Computed values

Cs2SnI6 [Fm-3m] / PET-OMat-S (machine-learned potential) / conventional cell volume: 1754 Å³ / number of formula units Z: 4
PtNiAl2 [I-4m2] / r2SCAN+rVV10 / unit cell volume (Z = 2): 104.9 Å³
cesium rubidium bromide (CsRb3Br6) [I4mm, No. 107] / r2SCAN+rVV10 / volume of the unit cell: 835.8 Å³ / number of formula units Z: 2
cesium thallium bromide (Cs4TlBr5) [I4, No. 79] / HSE / unit cell volume (20 atoms): 951.5 Å³